DFT results

r2SCAN+rVV10 run on CdV2O2F8 (P-1) finished: E above hull = 0.0 meV atom⁻¹, cohesion energy = 4.68 eV atom⁻¹, calculated density = 4.06 g/cm³
r2SCAN+rVV10 run on Ho2PoS2 (Immm, no. 71), (001) surface (remark: may be polar) finished: surface formation energy = 1.19 J m⁻²
r2SCAN with spin–orbit coupling run on BiScS3 (R3c, no. 161), holes (remark: The undoped crystal's own electrons and holes change the coefficient by 10 μV/K or more up to 10¹⁸ per cm³ at 900 K, and the second set's often at heavier doping and lower temperature too. Those values hang on the gap, and on giving electrons and holes the same relaxation time. r2SCAN usually makes a gap too narrow. HSE06 gives these bands a gap of 1.61 eV) finished: maximum power factor divided by relaxation time at room temperature = 14 ×10¹⁰ W/(m K² s), maximum power factor divided by relaxation time at 600 K = 28 ×10¹⁰ W/(m K² s), maximum power factor divided by relaxation time at 900 K = 42 ×10¹⁰ W/(m K² s)
r2SCAN+U run on K2CaNiF6 (Fm-3m, no. 225) finished: average partial charge on potassium by Bader partitioning = 0.90 e, average partial charge on calcium by Bader partitioning = 1.65 e, average partial charge on nickel by Bader partitioning = 1.49 e, average partial charge on fluorine by Bader partitioning = -0.82 e
r2SCAN run on YAu4Ga (P2/m) finished: imaginary part of the interband dielectric function at 3 eV = 8.1, imaginary part of the interband dielectric function at 5 eV = 6.5
r2SCAN run on Li2PtAl (F-43m) finished: Drude plasma energy ħΩ_p = 7.57 eV, Fermi velocity v_F (rms) = 9.48 ×10⁵ m/s, ρλ = 8.60 ×10⁻¹⁶ Ω m²
r2SCAN run on Bi2MgInO6 (R3, no. 146) finished: J_s = 0.086 T
r2SCAN run on Y5RuPt2 (Pbam, no. 55) finished: σ_abs/V for a small spherical nanoparticle in water at λ = 400–700 nm = 17 μm²/μm³, σ_abs/V for a small spherical nanoparticle in water at λ = 700–1350 nm = 5.7 μm²/μm³